Computed values

1. Ba2TiPtO6 [Fm-3m], on the lattice of Ba2ZrPtO6: HSE06 computed band gap 2.18 eV
2. trigonal Sn2Fe10NiBa2O22 [P-3m1], at 600 K: r2SCAN+U cubic forces at classical thermal displacements percent of harmonic 23, four phonon percent of heat carrying phonons scattering 13, tunnelling percent of conductivity 30
3. LaYRhPd [Amm2]: r²SCAN mean Bader basin volume (La) 22.1 Å³, mean Bader basin volume (Y) 16.3 Å³, mean Bader basin volume (Rh) 27.4 Å³, mean Bader basin volume (Pd) 26.3 Å³
4. monoclinic MgSrP3O2N5 [P21/c]: r²SCAN computed band gap 4.77 eV
5. rhombohedral NbHTeS [R3m]: r2SCAN+rVV10 shifted to the HSE06 gap refractive index at long wavelengths 3.44, electronic permittivity 11.8, refractive index at 589 nm 4.06, birefringence at long wavelengths 0.418, birefringence at 589 nm 0.609, onset of direct absorption at 1 per μm 2.20 eV
6. orthorhombic Cu3SbS4 [Amm2], Ima2 order: PBEsol (remark: doubtful: a label or description may not fit the structure that was computed) energy of formation -0.23 eV/atom; vs measured: Cu3SbS4 (I-42m): formation enthalpy = -200 kJ/mol (298 K, EMF)
7. CaCo3P2 [C2/m]: r²SCAN states at the Fermi level 0.34 per eV per atom
8. cubic GaGd3N [Pm-3m], (110) surface: r²SCAN surface energy 1.13 J/m2
9. alpha-quartz SiO2 [P3221], substitutional carbon on the oxygen site complexed with substitutional gallium on the silicon site (CO–GaSi): r²SCAN (remark: C_O–Ga_Si(+3) can rearrange into a lower defect; C_O–Ga_Si(+3) may not be converged; C_O–Ga_Si can rearrange into a lower defect; the host may rearrange around C_O–Ga_Si(+3)) binding energy (positive if they attract) (C_O(+2) + Ga_Si(+1) → C_O–Ga_Si(+3)) 5.30 eV
10. monoclinic URbGeO5 [C2/c]: r2SCAN+U sizes of spin moments (with spin-orbit coupling, U) 0.83 μB
11. orthorhombic AlCuSr2 [Amm2]: r²SCAN quadrupole coupling size (Al) 3.65 MHz, highest NQR line (Al) 0.986 MHz
12. hexagonal BaLiP [P-6m2]: r2SCAN+rVV10 electron mass (in the ab plane) 0.65 m_e, electron mass (along c) 0.12 m_e